NaBC4O8 (space group Cmcm) / DFT (r2SCAN) / mass-specific isochoric heat capacity at 298 K: 0.911 J/(g K)
CsYZnTe3 (space group Cmcm) / r2SCAN+rVV10 / mass-specific isochoric heat capacity at 298 K: 0.218 J/(g K)
SrMnO3 (space group Pm-3m) / r2SCAN+U / mass-specific isochoric heat capacity at 298 K: 0.523 J/(g K)
Li2ZnGeO4 (space group Pc) / DFT (r2SCAN) / mass-specific isochoric heat capacity at 298 K: 0.669 J/(g K)
orthorhombic indium vanadate (space group Cmcm) / DFT (r2SCAN) / mass-specific isochoric heat capacity at 298 K: 0.477 J/(g K)
monoclinic F1 Pt1 Te2 (space group C2/m) / r2SCAN+rVV10 / mass-specific isochoric heat capacity at 298 K: 0.202 J/(g K)
monoclinic barium metaniobate (space group C2/m) / DFT (r2SCAN) / mass-specific isochoric heat capacity at 298 K: 0.412 J/(g K)
β-Y2Si2O7 (space group C2/m) / DFT (r2SCAN) / mass-specific isochoric heat capacity at 298 K: 0.541 J/(g K)
Ag2MnSiSe4 (space group Pmn21) / r2SCAN+rVV10 / mass-specific isochoric heat capacity at 298 K: 0.304 J/(g K)
orthorhombic cobalt orthoborate (space group P21212) / r2SCAN+U / mass-specific isochoric heat capacity at 298 K: 0.618 J/(g K)
monoclinic Cu1 Gd1 S2 (space group P21/c) / DFT (r2SCAN) / mass-specific isochoric heat capacity at 298 K: 0.326 J/(g K)
tetragonal Hg1 Mg1 Se4 Zn2 (space group I-42m) / r2SCAN+rVV10 / mass-specific isochoric heat capacity at 298 K: 0.281 J/(g K)
tetragonal Ge6 La3 N11 (space group P4bm) / DFT (r2SCAN) / mass-specific isochoric heat capacity at 298 K: 0.360 J/(g K)
tetragonal holmium thiophosphate (space group I41/acd) / DFT (r2SCAN) / mass-specific isochoric heat capacity at 298 K: 0.396 J/(g K)
monoclinic La1 Mg1 O6 Sr1 Ta1 (space group Pc) / DFT (r2SCAN) / mass-specific isochoric heat capacity at 298 K: 0.375 J/(g K)
Na6CdCl8 (space group Fm-3m) / DFT (r2SCAN) / mass-specific isochoric heat capacity at 298 K: 0.670 J/(g K)
Mg2ZrO4 (space group C2/m) / DFT (r2SCAN) / mass-specific isochoric heat capacity at 298 K: 0.636 J/(g K)
cubic Bi4 Cu3 La3 (space group I-43d) / r2SCAN+rVV10 / mass-specific isochoric heat capacity at 298 K: 0.169 J/(g K)
B1 lithium hydride / DFT (r2SCAN) / mass-specific isochoric heat capacity at 298 K: 3.35 J/(g K)
orthorhombic K3 S4 Ta1 (space group Pnma) / r2SCAN+rVV10 / mass-specific isochoric heat capacity at 298 K: 0.433 J/(g K)
monoclinic copper hydroxide phosphate (space group P21/c) / DFT (r2SCAN) / mass-specific isochoric heat capacity at 298 K: 0.606 J/(g K)
triclinic Cs2 Ge1 Li2 O4 (space group P-1) / DFT (r2SCAN) / mass-specific isochoric heat capacity at 298 K: 0.428 J/(g K)
tetragonal Ag1 In1 Se4 Sn1 (space group I-4) / r2SCAN+rVV10 / mass-specific isochoric heat capacity at 298 K: 0.255 J/(g K)
tetragonal Cu1 F1 S1 Sr1 (space group P4/nmm) / DFT (r2SCAN) / mass-specific isochoric heat capacity at 298 K: 0.458 J/(g K)
BiScSe3 (space group R3m) / r2SCAN+rVV10 / mass-specific isochoric heat capacity at 298 K: 0.244 J/(g K)
orthorhombic O6 Pd1 Pt2 Zn1 (space group Cmmm) / DFT (r2SCAN) / mass-specific isochoric heat capacity at 298 K: 0.276 J/(g K)
triclinic B4 Bi1 H3 O9 (space group P-1) / r2SCAN+rVV10 / mass-specific isochoric heat capacity at 298 K: 0.538 J/(g K)
Ba3B6O11(OH)2 (space group Pc) / DFT (r2SCAN) / mass-specific isochoric heat capacity at 298 K: 0.481 J/(g K)
tetragonal O6 Pt1 Te1 Zn1 (space group P42nm) / DFT (r2SCAN) / mass-specific isochoric heat capacity at 298 K: 0.340 J/(g K)
Ga2Te2Se (space group Cc) / r2SCAN+rVV10 / mass-specific isochoric heat capacity at 298 K: 0.252 J/(g K)
MnGe2F6 (space group P21/c) / r2SCAN+U / mass-specific isochoric heat capacity at 298 K: 0.623 J/(g K)
rhombohedral F6 Ge1 Pd1 (space group R-3) / DFT (r2SCAN) / mass-specific isochoric heat capacity at 298 K: 0.551 J/(g K)